Computed values

- MgNi3Ag2 (space group P-3m1): PET-OMat-S (machine-learned potential) bulk modulus B0 121 GPa
- monoclinic Ca2BiAlO6 (space group P21/c): r2SCAN electronic part of the relative permittivity (εel) 4.38, ε0 − ε∞ 12.3, optical index n 2.09, optical birefringence 0.019, R (below Eg) 0.125, electronic polarizability volume 14.8 Å³ per formula unit